DFT results

ordered PtS$_{0.5}$Se$_{1.25}$Te$_{0.25}$ (space group P3m1, No. 156) ((0001) plane strained biaxially by +0.5%) was studied in sX-LDA, where its calculated bandgap equals 0.00 eV.
HfIrGe (space group P-6m2, No. 187) was studied in r²SCAN, where its out-of-plane (c-axis) ρλ product equals 6.932 10⁻¹⁶ Ω m².
HfIrSn (space group P-62m, No. 189) was studied in r²SCAN, where its 5p orbital population per Sn atom (occupied states) equals 2.9 and its occupied Sn 5p band center relative to the Fermi level equals -4.01 eV.
Within r²SCAN+rVV10, HgGeAsBr (space group P3m1, No. 156) is found to have a ⟨q$_{Bader}$⟩(Hg) of 0.26 e, a ⟨q$_{Bader}$⟩(Ge) of 0.43 e, a ⟨q$_{Bader}$⟩(As) of -0.27 e and a ⟨q$_{Bader}$⟩(Br) of -0.43 e.
SrYCuTeSe$_2$ (space group Cmcm, No. 63) was studied in HSE06, where its calculated E$_g$^dir equals 1.65 eV, its calculated E$_{gap}$ with SO coupling equals 1.42 eV and its calculated minimum direct band gap with spin-orbit coupling equals 1.53 eV.
Within HSE06 with spin–orbit coupling, AgIn$_2$AsS$_2$ (space group I-4m2, No. 119) is found to have an intrinsic carrier concentration at 600 K of 7.8e+15 per cm³ and an intrinsic carrier concentration at 900 K of 2.1e+17 per cm³.
SbSeS$_5$ (space group P1, No. 1) was studied in r²SCAN+rVV10, where its bulk modulus B equals 9 GPa.
Y4Se3O4 (space group Amm2) was studied in OFR2, where its reciprocal of the direction-averaged inverse hole effective mass equals 0.205 m₀.
monoclinic Ba2CeAg2Se5 (space group C2/m) was studied in r²SCAN+rVV10, where its electron effective mass along the b axis equals 6.3 m₀.
Within r²SCAN, Y5Mg3 (space group P4/mmm) is found to have an Y 4d projected DOS at the Fermi level (states/eV per Y atom) of 1.02.
Within r²SCAN+rVV10, monoclinic La4SiSbS2 (space group P2/m) is found to have a reflectivity for light of wavelength 450 nm of 33 %, a reflectivity for light of wavelength 550 nm of 30 %, a reflectivity for light of wavelength 633 nm of 29 % and a reflectivity for light of wavelength 650 nm of 29 %.
Within PBEsol, CsNa2BN2 (space group I4/mmm) is found to have an elastic constant C$_{13}$ of 30.25 GPa, an elastic constant C$_{33}$ of 64.28 GPa, an elastic constant C$_{44}$ of 16.82 GPa, a ν$_{VRH}$ of 0.293, a longitudinal wave speed c$_L$ in a polycrystal of 4.431 km/s and a polycrystalline shear wave velocity of 2.399 km/s.
PbGaNpO$_5$ (space group C2/c, No. 15) was studied in r²SCAN shifted to the HSE06 gap, where its refractive index along the b axis at 589 nm equals 2.07, its principal refractive index at 589 nm (axis inclined 9° to c) equals 2.11 and its refractive index nearly perpendicular to (100) at a wavelength of 589 nm equals 2.15.
Mg$_5$PrY$_2$ (space group I4/mmm, No. 139) was studied in PBEsol (remark: doubtful), where its density of electronic states g(E) within roughly 0.2 eV on either side of the Fermi level equals 1.925 states/eV per atom and its spin polarization around the Fermi energy equals 56.55 %.
RhP$_2$ (space group Pnnm, No. 58) was studied in r²SCAN, where its ⟨q$_{Bader}$⟩(Rh) equals 0.00 e and its ⟨q$_{Bader}$⟩(P) equals 0.00 e.
Within r²SCAN, BaSrMgSi$_2$O$_7$ (space group P2$_1$, No. 4) is found to have an electronic contribution to the dielectric constant of 2.77, an ionic contribution to the dielectric constant of 5.09, a refr. index of 1.67, a linear birefringence of 0.022, a sub-bandgap reflectance of 0.062 and an electronic part of the polarisability (α$_{el}$) of 15.4 Å³ per formula unit.
Within r²SCAN+SOC, TiNiAl$_2$ (space group P4/mmm, No. 123) is found to have a density of electronic states g(E) within roughly 0.2 eV on either side of the Fermi level of 0.567 states/eV per atom.
CaLa2MgNi (space group P4/mmm) was studied in r²SCAN, where its number of interstitial electrons per formula unit equals 0.12.
Within r²SCAN, Rb$_6$GaP$_2$ (space group Ibam, No. 72) is found to have a mass density of 2.23 g/cc, an E$_{hull}$ (compound itself excluded from the hull) of 67 meV per atom, a cohesion energy of 1.87 eV/atom and a total DOS at the Fermi energy of 0.32 per eV per atom.
Within r²SCAN+rVV10, Al$_2$SeS$_2$ (space group I4$_1$md, No. 109) (at 600 kelvin) is found to have a phonon frequency at 50% of cumulative κ$_{lat}$ (grain size 100 nm) of 63 cm⁻¹ and a phonon frequency at 90% of cumulative κ$_{lat}$ (grain size 100 nm) of 236 cm⁻¹.
Within rVV10, BiAsS (space group C2/m, No. 12) (P = 1 GPa) (remark: without LO-TO splitting) is found to have a highest optical phonon frequency at Γ of 201 cm⁻¹.
ordered Sr$_{0.75}$Ca$_{0.25}$O (space group Pm-3m, No. 221) (temperature: 300) was studied in self-consistent phonons (a learned potential corrected by r²SCAN, on DFT's structure as the potential relaxed it when warm), where its SCPH lowest static phonon frequency of the superlattice at 300 K with an interatomic potential corrected to the r2SCAN level equals 72 cm⁻¹, its SCPH static frequency of the lowest cell-doubling phonon at 300 K with an r2SCAN-corrected MLIP equals 92 cm⁻¹, its static frequency of the lowest-lying zone-centre optic mode at 300 K by SCPH with an interatomic potential corrected to the r2SCAN level equals 121 cm⁻¹, its static frequency of the lowest zone-center optical phonon, if polar, at 300 K (SCPH, r2SCAN-corrected potential) equals 121 cm⁻¹, its σ^A (300 K, SCPH, r²SCAN-corrected MLIP, incl. zero-point motion) equals 0.25 and its volume at 300 K from SCPH with an r2SCAN-corrected machine-learned potential equals 16.64 Å^3/atom.
AlTi$_4$N$_3$(0001) on AuZn(111) was studied in r²SCAN+rVV10, where its interface separation energy equals 3.81 J m-2, its minimum distance across the interface d$_{min}$ equals 2.68 Å and its contact potential difference Φ(AlTi$_4$N$_3$) − Φ(AuZn) equals 0.436 eV.
GdYO3 (space group Pnma) was studied in r²SCAN, where its mass density equals 6.69 g/cc.
Within r²SCAN+rVV10, LaPdSb$_2$ (space group P4/nmm, No. 129) is found to have a ρλ figure of merit along the worst transport axis of 54.6 ×10⁻¹⁶ Ω m².
Within r²SCAN, ordered Mg$_{0.5}$Cd$_{0.25}$Zn$_{0.25}$O (space group I-42m, No. 121) is found to have a bulk modulus B of 125 GPa.
Within r²SCAN, La$_3$RhPd$_2$Sn$_3$ (space group P-62m, No. 189) is found to have an imaginary part of the dielectric constant due to interband transitions at 0.5 eV of 17, an imaginary part of the dielectric constant due to interband transitions at 0.75 eV of 12, an imaginary part of the dielectric constant due to interband transitions at 1 eV of 26, an imaginary part of the dielectric constant due to interband transitions at 1.25 eV of 20, an imaginary part of the dielectric constant due to interband transitions at 1.5 eV of 28 and an imaginary part of the dielectric constant due to interband transitions at 2 eV of 19.
Within HSE06+D3(BJ), S (space group P2$_1$/c, No. 14) ((010) plane strained biaxially by -1%) is found to have a calculated direct band gap of 3.376 eV.
Ba$_4$TaN$_4$ (space group P-1, No. 2) was studied in r²SCAN, where its magnetic moment equals 0.00 μB per atom.
Ba$_5$SiSb$_2$ (space group Pnma, No. 62) was studied in r²SCAN+rVV10 shifted to the HSE06 gap, where its calculated optical absorption onset relative to E$_g$ equals 0.08 eV, its E$_{onset}$ (direct absorption, α = 10/μm) equals 1.32 eV, its absorption coefficient at 589 nm from direct transitions equals 39 per μm and its ideal solar cell efficiency for a 0.5 μm thick absorber with direct absorption only equals 28.3 %.
A (100)-oriented surface of RuNiCuAl$_2$ (space group I4mm, No. 107) (8.9 Å thick) was studied in LDA, where its work function Φ equals 4.36 eV.
Within r²SCAN, BaMgZnAl$_2$ (space group Imm2, No. 44) is found to have an imaginary part of the dielectric constant due to interband transitions at 3 eV of 15 and an imaginary part of the dielectric constant due to interband transitions at 5 eV of 3.6.